Simulation summary

r2SCAN with HSE06 band edges run on InNbO4 [C2/m], F on O's site, site 4i at 0.13 0 0.99 (remark: further charges may be stable) finished: zero phonon line (hole capture at charge 0) = 3.99 eV, relaxation energy (hole capture at charge 0) = 0.64 eV, mean phonon energy (hole capture at charge 0) = 85 meV, lower bound on the Huang Rhys factor (hole capture at charge 0) = 7.6, emission peak if radiative (hole capture at charge 0) = 3.34 eV